Simulation summary

At the PET-OMat-S (machine-learned potential) level, PdTi$_2$Te$_4$ in C2/m, no. 12 shows a volume of the conventional unit cell of 339.1 Å³, a number of formula units Z of 2 and a volume per atom of 24.22 Å³.
At the r2SCAN level, V$_2$Mn$_{12}$P$_7$ in P-6, no. 174 shows a unit cell volume of 263.1 Å³, a number of formula units Z of 1 and a volume per atom of 12.53 Å³.
At the r²SCAN+rVV10 level, NH$_4$PO$_2$N$_2$H$_4$ in P2$_1$/c, no. 14 shows a unit cell volume (56 atoms) of 468.7 Å³.
At the r²SCAN+D3 level, B27 FeB shows a volume of the conventional unit cell (8 atoms) of 64.24 Å³.
According to MS1, ordered ZnSe$_{0.4}$Te$_{0.6}$ in R3m, no. 160 has a unit cell volume (hexagonal axes) of 786.8 Å³ and a number of atoms in the cell of 30.
According to SevenNet-0 (machine-learned potential), CaAl2Si2-type BaMg$_2$As$_2$ has a volume of the unit cell of 138.3 Å³ and a number of atoms in the cell of 5.
According to r2SCAN, MgTiTeO$_6$ in P321, no. 150 has a unit cell volume (27 atoms) of 295.1 Å³.
According to PBE+D3(BJ), InB$_3$N$_3$As in Pmm2, no. 25 has a volume of the unit cell (Z = 1) of 149.3 Å³.
At the r²SCAN+rVV10 level, K$_3$Au$_4$Zn$_5$ in Cm, no. 8 shows a cell volume V (Z = 2) of 611.8 Å³.
According to r²SCAN+rVV10, Y$_6$BiAs$_5$ in C2/m, no. 12 has a unit cell volume (24 atoms) of 612.0 Å³ and a volume per atom of 25.50 Å³.
According to r²SCAN+U, Li$_2$CeCmMo$_4$O$_{16}$ in P-4, no. 81 has a volume of the unit cell of 312.2 Å³, a number of atoms in the cell of 24 and a volume per atom of 13.01 Å³.
According to B3LYP, Ba$_2$BiInS$_5$ in Cmc2$_1$, no. 36 has a unit cell volume (36 atoms) of 1054 Å³ and a volume per atom of 29.28 Å³.
According to r2SCAN, BaPdSb in P6$_3$/mmc, no. 194 has a conventional cell volume of 181.4 Å³ and a number of formula units Z of 2.
According to PBEsol, KNaSeO4 in P-3m1 has a volume of the unit cell (14 atoms) of 213.1 Å³ and a volume per atom of 15.22 Å³.
At the r²SCAN+D4 level, Bi$_2$O$_2$S in Amm2, no. 38 shows a unit cell volume of 189.7 Å³ and a number of atoms in the cell of 10.
At the r2SCAN level, BaRh$_3$Si$_2$ in P6/mmm, no. 191 shows a volume of the unit cell (Z = 1) of 104.1 Å³.
At the r²SCAN+rVV10 level, Cs$_4$BaCl$_6$ in R-3c, no. 167 shows a cell volume (hexagonal axes, 66 atoms) of 2544 Å³.
At the PET-OMat-S (machine-learned potential) level, PtAuAg$_2$ in R-3m, no. 166 shows a volume of the conventional unit cell (hexagonal axes) of 204.6 Å³ and a number of atoms in the cell of 12.
According to GAM, LaNiGa$_5$ in P4/mmm, no. 123 has a volume of the unit cell of 134.1 Å³ and a number of formula units Z of 1.
At the PET-MAD-S 1.6 (machine-learned potential) level, AgAl in P2/m shows a cell volume of 132.0 Å³ and a number of formula units Z of 4.
According to PBE+U, K$_2$SrCo$_2$F$_8$ in R-3m, no. 166 has a conventional cell volume (hexagonal axes) of 683.3 Å³ and a number of atoms in the cell of 39.
At the r2SCAN level, Al$_3$AsP$_2$ in P4$_2$/mmc, no. 131 shows a volume of the conventional unit cell of 315.0 Å³ and a number of atoms in the cell of 12.
According to PBEsol, Sr$_2$Mn$_4$PbSi$_3$ in Amm2, no. 38 has a volume of the conventional unit cell of 367.9 Å³ and a number of formula units Z of 2.
At the r2SCAN level, PbSc4Te3 in I4/mmm shows a unit cell volume (Z = 2) of 412.5 Å³.
At the PBE level, ZrS in P6$_3$/mmc, no. 194 shows a cell volume of 70.85 Å³, a number of formula units Z of 2 and a volume per atom of 17.71 Å³.
At the PET-MAD-S 1.6 (machine-learned potential) level, ScCo$_2$C in P6$_2$22, no. 180 shows a unit cell volume (Z = 3) of 133.7 Å³ and a volume per atom of 11.14 Å³.
At the r2SCAN level, Cu$_2$AlS$_3$ in Cm, no. 8 shows a unit cell volume (Z = 2) of 217.3 Å³ and a volume per atom of 18.11 Å³.
At the HSEsol level, Ti4NbMo3N4 in I4mm shows a unit cell volume of 280.0 Å³ and a number of atoms in the cell of 24.
At the HSE06 level, Pb$_5$S$_4$Te in I-4m2, no. 119 shows a cell volume V of 762.9 Å³ and a number of formula units Z of 2.
According to r2SCAN, NbGaAl4 in P6322 has a unit cell volume (Z = 2) of 192.2 Å³ and a volume per atom of 16.02 Å³.
At the r²SCAN+D3(BJ)-ATM level, Ba$_2$Cu$_2$Cd$_2$S$_5$ in C2/m, no. 12 shows a unit-cell volume (Z = 2) of 500.1 Å³.
According to HSE06+D3, SeOF$_2$ in P2$_1$/m, no. 11 has a unit-cell volume (Z = 2) of 137.0 Å³.